At the r2SCAN meta-GGA level, 9R-BaRuO₃ shows a conventional cell volume (hexagonal axes, Z = 9) of 618.6 Å³ and a volume per atom of 13.75 Å³.